Simulation summary

[DFT (r2SCAN)] ordered RhSn0.25Si0.75 (Pm, #6): occupation n_4d per Rh atom = 8.4, normalized first moment of the occupied Rh 4d projected density of states about E_F = -2.95 eV, occupation n_5s per Sn atom = 1.3, normalized first moment of the occupied Sn 5s projected density of states about E_F = -7.91 eV, occupation n_5p per Sn atom = 2.5, normalized first moment of the occupied Sn 5p projected density of states about E_F = -3.84 eV
[DFT (r2SCAN)] In5Ga7 (P1, #1): occupation n_5s per In atom = 1.2, normalized first moment of the occupied In 5s projected density of states about E_F = -4.71 eV, occupation n_5p per In atom = 1.6, normalized first moment of the occupied In 5p projected density of states about E_F = -3.64 eV, occupation n_4s per Ga atom = 1.2, normalized first moment of the occupied Ga 4s projected density of states about E_F = -5.83 eV
[r2SCAN+rVV10] AgBi2CuSe4 (Pmn2_1, #31): occupation n_4d per Ag atom = 9.8, Ag 4d-band center vs. VBM (occupied states) = -3.74 eV, occupation n_6s per Bi atom = 1.9, Bi 6s-band center vs. VBM (occupied states) = -11.03 eV, occupation n_6p per Bi atom = 2.4, occupation n_3d per Cu atom = 9.7
[r2SCAN+rVV10] BaZnOTe (P6_3mc, #186): occupation n_5p per Ba atom = 5.9, Ba 5p-band center vs. VBM (occupied states) = -11.71 eV, occupation n_3d per Zn atom = 9.9, Zn 3d-band center vs. VBM (occupied states) = -6.25 eV, occupation n_2p per O atom = 5.4, O 2p-band center vs. VBM (occupied states) = -2.00 eV